Computed values

Cd5OS4 in No. 119; DFT-HSE06; HSE06 conduction-band complexity factor: 0.9; minimum eigenvalue of the electron effective mass tensor at the HSE06 level: 0.17 m_e; HSE06 electron effective mass along the heaviest direction: 0.18 m_e; minimum vertical separation between the two lowest conduction bands near the CBM (HSE06): 1.95 eV; assured electron complexity factor (HSE06): 0.9; assured DOS mass md* for electrons from HSE06: 0.17 m_e
BiInMgO6Zn in No. 146; DFT-HSE06; HSE06 conduction-band complexity factor: 1; minimum eigenvalue of the electron effective mass tensor at the HSE06 level: 0.28 m_e; HSE06 electron effective mass along the heaviest direction: 0.29 m_e; assured electron complexity factor (HSE06): 1; assured DOS mass md* for electrons from HSE06: 0.27 m_e; minimum vertical separation between the two lowest conduction bands near the CBM (HSE06, up to 5 eV): 3.95 eV
AgNbO3 in Cmcm; DFT-HSE06; HSE06 conduction-band complexity factor: 2.8; minimum eigenvalue of the electron effective mass tensor at the HSE06 level: 0.32 m_e; HSE06 electron effective mass along the heaviest direction: 1.91 m_e; minimum vertical separation between the two lowest conduction bands near the CBM (HSE06): 0.01 eV; assured electron complexity factor (HSE06): 2.7; assured DOS mass md* for electrons from HSE06: 0.86 m_e
magnesium zinc oxide (Mg4ZnO5) in No. 36; DFT-HSE06; HSE06 conduction-band complexity factor: 1; minimum eigenvalue of the electron effective mass tensor at the HSE06 level: 0.35 m_e; HSE06 electron effective mass along the heaviest direction: 0.41 m_e; minimum vertical separation between the two lowest conduction bands near the CBM (HSE06): 1.05 eV; assured electron complexity factor (HSE06): 1; assured DOS mass md* for electrons from HSE06: 0.36 m_e
Mg2Ge3O8 in R-3m; DFT-HSE06; HSE06 conduction-band complexity factor: 1; minimum eigenvalue of the electron effective mass tensor at the HSE06 level: 0.31 m_e; HSE06 electron effective mass along the heaviest direction: 0.40 m_e; minimum vertical separation between the two lowest conduction bands near the CBM (HSE06): 2.03 eV; assured electron complexity factor (HSE06): 1; assured DOS mass md* for electrons from HSE06: 0.33 m_e